Within HSE06, a random alloy of CuSc0.633Ga0.367O2 (space group R-3m) is found to have a theoretical band gap with spin-orbit coupling of 3.24 eV, a theoretical least direct gap of 3.77 eV and a theoretical gap bowing of 1.05 eV. Within HSE06, a random mixed crystal of SrHf₀.₂₅Sn₀.₇₅O₃ (space group I4/mcm) (remark: The cell didn't keep the structure that is given, since the atoms of one kind of site moved 0.32 Å together, so its values are those of a distorted form) is found to have a theoretical band gap with spin-orbit coupling of 4.27 eV and a theoretical least direct gap of 4.44 eV. Within r2SCAN, Ba2NiRh3Sn4 (space group P-4m2) is found to have a theoretical band gap with spin-orbit coupling of 0.00 eV. Within HSE06, KTlAs2 (space group Pm) is found to have a theoretical band gap with spin-orbit coupling of 0.00 eV. Within HSE06, TiSbTe (space group Immm) is found to have a theoretical band gap with spin-orbit coupling of 0.00 eV. Within r2SCAN, SrRhPtGa2 (space group P4/nmm) is found to have a theoretical band gap with spin-orbit coupling of 0.00 eV. NiFrP (space group P1̄) was studied in HSE06, where its theoretical band gap with spin-orbit coupling equals 0.00 eV. Zn₈HgMg₂₃Te₃₂ (space group P4̄2m) was studied in HSEsol, where its theoretical band gap with spin-orbit coupling equals 2.33 eV, its density equals 4.37 g/cm³ and its energy above competing phases equals 14 meV/atom. Within HSE06, Sn₃Al₂Ca₃ (space group Pnma) is found to have a theoretical band gap with spin-orbit coupling of 0.00 eV. Within r2SCAN, UNiRuPt (space group Pmmm) is found to have a theoretical band gap with spin-orbit coupling of 0.00 eV. Within HSE06, Sn₆Al₃PtPd₅Ni₃Hf₉Li₃ (space group Cm) is found to have a theoretical band gap with spin-orbit coupling of 0.61 eV. A random mixed crystal of BP₀.₇₆₂As₀.₂₃₈O₄ (space group I4̄) was studied in HSE06, where its theoretical band gap with spin-orbit coupling equals 7.77 eV.